{"compound": "orthorhombic Bi2Se3", "space_group": "Pnma", "method": "r²SCAN+rVV10", "C11 [GPa]": 33.2, "C12 [GPa]": 19.4, "C13 [GPa]": 17.7, "C22 [GPa]": 78.5, "C23 [GPa]": 26.5, "C33 [GPa]": 61.7}
{"compound": "Al2TiCd", "space_group": "P4/mmm, #123", "method": "r²SCAN", "density of states within about 0.4 eV of the Fermi energy [states/eV per atom]": 0.354, "arithmetic mean of the Voigt and Reuss shear moduli [GPa]": 70.92, "Hill-averaged Young's modulus [GPa]": 174.0, "elastic stiffness coefficient c11 [GPa]": 197.1, "elastic stiffness coefficient c12 [GPa]": 68.43, "elastic stiffness coefficient c13 [GPa]": 58.19}
{"compound": "Sn3YS6", "space_group": "P2_1/m, #11", "method": "r²SCAN", "C44 [GPa]": 17.1, "C55 [GPa]": 3.8, "C66 [GPa]": 31.8, "C15 [GPa]": 1.2, "C25 [GPa]": 2.4, "C35 [GPa]": 6.2}
{"compound": "Dy4Te3S4", "space_group": "C2/m", "method": "r²SCAN+rVV10", "Dy 5d PDOS per atom integrated over occupied states": 1.9, "Te 5s PDOS per atom integrated over occupied states": 1.8, "DOS-weighted average of E − E_VBM over occupied Te 5s states [eV]": -10.25, "Te 5p PDOS per atom integrated over occupied states": 4.4, "DOS-weighted average of E − E_VBM over occupied Te 5p states [eV]": -1.82, "S 3p PDOS per atom integrated over occupied states": 4.7}
{"compound": "Mo2NbHf3N6", "space_group": "R3, #146", "system": "W substitutional on Nb, 1 in 4", "method": "optB88-vdW", "density of states within about 0.4 eV of the Fermi energy [states/eV per atom]": 0.275}
{"compound": "Ba2P2S6", "space_group": "P2_1/c, #14", "system": "hole carriers", "method": "r²SCAN with spin–orbit coupling", "thermopower at 600 K for a doping level of 1e+18 cm⁻³ [μV/K]": 762, "thermopower at 600 K for a doping level of 1e+19 cm⁻³ [μV/K]": 564, "thermopower at 600 K for a doping level of 1e+20 cm⁻³ [μV/K]": 367, "thermopower at 600 K for a doping level of 1e+21 cm⁻³ [μV/K]": 176}
{"compound": "Rh3FeMg2", "space_group": "P4/mmm, #123", "method": "r²SCAN", "reflectivity at 450 nm [%]": 57, "reflectivity at 550 nm [%]": 56, "reflectivity at 633 nm [%]": 57, "reflectivity at 650 nm [%]": 58}
{"compound": "NiHf6Ge2", "space_group": "P-62m, #189", "system": "-1% uniaxial strain along [0001]", "method": "r²SCAN", "density of states within about 0.2 eV of the Fermi energy [states/eV per atom]": 0.752, "energy relative to the unstrained structure [meV per atom]": 0.716, "σ (uniaxial, tension positive) [GPa]": -1.061}